First-principles data

* Zr3Te5Se (space group R3): HSE06+D3(BJ) conventional cell volume (hexagonal axes) 736.0 Å³, number of formula units Z 3
* YPd8Cu4 (space group I4/mmm): r2SCAN meta-GGA conventional cell volume (26 atoms) 386.6 Å³
* In3BPSb3 (space group R3m): PET-OMat-S (machine-learned potential) conventional cell volume (hexagonal axes, 24 atoms) 700.4 Å³, volume per atom 29.19 Å³
* MnCo2B2O6 (space group Pnnm): PBE+U conventional cell volume (Z = 2) 220.7 Å³
* LaScPd2Ga2 (space group P-3m1): r2SCAN meta-GGA conventional cell volume (6 atoms) 120.3 Å³
* Na2MgSiS4 (space group I-42m): r2SCAN+rVV10 conventional cell volume (16 atoms) 316.6 Å³
* Mg3FeO4 (space group Pm-3m): r2SCAN meta-GGA (remark: not the ground state) conventional cell volume 75.79 Å³, number of formula units Z 1
* dolomite calcium magnesium carbonate: r2SCAN meta-GGA conventional cell volume (hexagonal axes) 319.2 Å³, number of formula units Z 3
* GdPdPb (space group P63/mmc): PBE+U conventional cell volume 287.4 Å³, number of formula units Z 4
* ZrTiGe2 (space group Pmmn): PET-OMAD-S (machine-learned potential) conventional cell volume 137.7 Å³, number of atoms in the cell 8, volume per atom 17.21 Å³
* SrRu2O6 (space group P-31m): r2SCAN meta-GGA conventional cell volume (Z = 1) 122.3 Å³
* antiperovskite Mn3AlN (space group Pm-3m): DFT (PBEsol) conventional cell volume (Z = 1) 52.12 Å³
* Na2CuN (space group P4/mmm): r2SCAN meta-GGA conventional cell volume (Z = 1) 83.49 Å³
* NaGdHgF6 (space group P3): r2SCAN meta-GGA conventional cell volume (9 atoms) 113.9 Å³
* ReTe2 (space group P63/mmc): optB88-vdW conventional cell volume 166.9 Å³, number of formula units Z 2
* Ca3TiOS4 (space group C2/m): r2SCAN meta-GGA conventional cell volume 2920 Å³, number of atoms in the cell 144, volume per atom 20.28 Å³